We ran r²SCAN on Al5Cr (space group R-3c, #167) and found that its stiffness matrix element C11 is 192 GPa, its stiffness matrix element C12 is 45.2 GPa, its stiffness matrix element C13 is 27.3 GPa, its stiffness matrix element C33 is 161 GPa, its stiffness matrix element C44 is 88.7 GPa and its stiffness matrix element C14 is 1.5 GPa.

We ran r²SCAN on Mn2Y2Ge2C (space group C2/m, #12) and found that its stiffness matrix element C46 is 3.7 GPa.

We ran r²SCAN on HfLi2N2 (space group P-3m1, #164) and found that its stiffness matrix element C11 is 391 GPa, its stiffness matrix element C12 is 68.0 GPa, its stiffness matrix element C13 is 57.0 GPa, its stiffness matrix element C33 is 218 GPa, its stiffness matrix element C44 is 116 GPa and its stiffness matrix element C14 is -21.2 GPa.

When Sm3Ru4Ge13 (space group Pm-3n) is calculated with r²SCAN, the stiffness matrix element C11 is 203 GPa, the stiffness matrix element C12 is 76.6 GPa and the stiffness matrix element C44 is 58.6 GPa.

When In2La5Te2 (space group Cmce, #64) is calculated with r2SCAN+rVV10, the stiffness matrix element C11 is 87.2 GPa, the stiffness matrix element C12 is 30.7 GPa, the stiffness matrix element C13 is 32.6 GPa, the stiffness matrix element C22 is 81.8 GPa, the stiffness matrix element C23 is 33.5 GPa and the stiffness matrix element C33 is 82.1 GPa.

We ran r²SCAN on Zn3CuMg (space group Cmcm, #63) (remark: elastically unstable) and found that its stiffness matrix element C11 is 143 GPa, its stiffness matrix element C12 is 66.8 GPa, its stiffness matrix element C13 is 46.7 GPa, its stiffness matrix element C22 is 146 GPa, its stiffness matrix element C23 is 55.2 GPa and its stiffness matrix element C33 is 123 GPa.

We ran r²SCAN on BaCa2Ag2 (space group Cmc21) and found that its stiffness matrix element C44 is 10.8 GPa, its stiffness matrix element C55 is 12.5 GPa and its stiffness matrix element C66 is 11.2 GPa.

We ran r2SCAN+rVV10 on Bi3SbTe2 (space group C2/c, #15) (remark: elastically unstable) and found that its stiffness matrix element C11 is 70.2 GPa, its stiffness matrix element C12 is 35.7 GPa, its stiffness matrix element C13 is 55.5 GPa, its stiffness matrix element C22 is 64.0 GPa, its stiffness matrix element C23 is 50.9 GPa and its stiffness matrix element C33 is 60.7 GPa.

When Sn4AuNi (space group P4/mmm, #123) is calculated with r²SCAN, the stiffness matrix element C11 is 108 GPa, the stiffness matrix element C12 is 73.7 GPa, the stiffness matrix element C13 is 61.9 GPa, the stiffness matrix element C33 is 121 GPa, the stiffness matrix element C44 is 6.8 GPa and the stiffness matrix element C66 is 29.5 GPa.

We ran r²SCAN on Zr5BSb3 (space group P6_3/mcm, #193) and found that its stiffness matrix element C11 is 244 GPa, its stiffness matrix element C12 is 77.5 GPa, its stiffness matrix element C13 is 63.0 GPa, its stiffness matrix element C33 is 230 GPa and its stiffness matrix element C44 is 75.2 GPa.

We ran r²SCAN on Mo4Gd2O15 (space group P-1, #2) and found that its stiffness matrix element C45 is -0.9 GPa, its stiffness matrix element C46 is -3.5 GPa and its stiffness matrix element C56 is -0.1 GPa.

When MnNa2Cl4 (space group Pbam, #55) is calculated with r2SCAN+U, the stiffness matrix element C44 is 17.4 GPa, the stiffness matrix element C55 is 10.8 GPa and the stiffness matrix element C66 is 14.2 GPa.

When Pb2Cd3(SeO3)4I2 (space group P2/c) is calculated with r²SCAN, the stiffness matrix element C46 is -2.3 GPa.

When MgCuGe (space group P4/nmm) is calculated with r²SCAN, the stiffness matrix element C11 is 139 GPa, the stiffness matrix element C12 is 39.2 GPa, the stiffness matrix element C13 is 62.7 GPa, the stiffness matrix element C33 is 144 GPa, the stiffness matrix element C44 is 40.4 GPa and the stiffness matrix element C66 is 36.9 GPa.

We ran r²SCAN on Cr3Sn2Se8 (space group C2/m) and found that its stiffness matrix element C11 is 103 GPa, its stiffness matrix element C12 is 22.9 GPa, its stiffness matrix element C13 is 25.9 GPa, its stiffness matrix element C22 is 97.3 GPa, its stiffness matrix element C23 is 18.0 GPa and its stiffness matrix element C33 is 60.8 GPa.

When NbZr2Se4 (space group C2/m, #12) is calculated with r²SCAN, the stiffness matrix element C11 is 131 GPa, the stiffness matrix element C12 is 49.9 GPa, the stiffness matrix element C13 is 57.7 GPa, the stiffness matrix element C22 is 123 GPa, the stiffness matrix element C23 is 51.2 GPa and the stiffness matrix element C33 is 136 GPa.